DFT results

With DFT (r2SCAN), we obtain for ReGaSi [P4/nmm] a calculated density of 11.56 g cm⁻³, an energy above the convex hull of competing phases of -43 meV atom⁻¹ and a cohesion energy of 5.34 eV atom⁻¹.